Formula & Space group & Case & Method & Result & experiment \\
\hline
ordered In0.25Al0.75Sb & P-43m, no. 215 & - & GGA-PBEsol & softest optical mode frequency at q = 0 (negative if unstable) 46.35 cm^-1; κl,avg (300 K) 16.63 W/(m K); lattice thermal conductivity (κxx + κyy + κzz)/3 at 300 K with one isotope per element 16.79 W/(m K) & - \\
2H-NaTaS2 & - & - & HSE & theoretical min. direct gap 1.92 eV & - \\
Li2BeH4 (lithium tetrahydroberyllate) & Pc, no. 7 & - & r2SCAN, of the electrons alone, at long wavelengths & index of refraction (n) 1.705; optical anisotropy Δn 0.059 & - \\
PdPt2Cl6 & C2/m, no. 12 & - & r2SCAN+rVV10 & formation energy per atom -0.6 eV/atom & - \\
Cd(OH)2 (cadmium hydroxide) & Pna21, no. 33 & - & r2SCAN+D3 & ρ_calc 4.91 g/cm³; energy above the lowest-energy combination of other phases 25 meV per atom & Cd(OH)2 (P-3m1): density 4.79 g/cm³ (given as specific gravity) \\
Sc2AgAl3 & P63/mmc, no. 194 & - & r²SCAN & ρ_calc 4.27 g/cm³; energy of cohesion 4.09 eV/atom; density of states at the Fermi level 0.68 per eV per atom & - \\
Ba3NiO5 & I4/mcm, no. 140 & - & r2SCAN+rVV10 & theoretical band-gap energy 0.0 eV & - \\
TlCaI3 & Pnma, no. 62 & - & HSE & theoretical min. direct gap 3.88 eV & - \\
Rb2CuP3S9 & P1 & - & r²SCAN & total magnetic moment per atom 0.0 μB per atom & - \\
low quartz (silica) & - & (0001) plane strained biaxially by -0.5% & WC & theoretical band-gap energy 6.0 eV & unstrained SiO2 (quartz, P3121): band gap 9.0 eV (approximate) \\
MgNiSi & P4/nmm, no. 129 & - & r²SCAN & ρ_calc 4.14 g/cm³; energy above the lowest-energy combination of other phases 45 meV per atom; energy of cohesion 4.06 eV/atom; density of states at the Fermi level 0.49 per eV per atom & - \\
D022 titanium trialuminide & - & [110] axis strained uniaxially by -2% & GGA-PBEsol & ρ(300 K) 9 μΩ-cm & TiAl3 (I4/mmm): resistivity 20 μΩ cm (film, approximate value) \\